At the r2SCAN+U level, BaLa₈CoSi₆O₂₆ in P3, #143 shows an α_V/3 (r2SCAN+U, full QHA, 300 K) of 9.4 ppm/K and a r²SCAN+U fraction of the positive part of CTE(300 K) compensated by modes with γ_i < 0 of 0.00 %.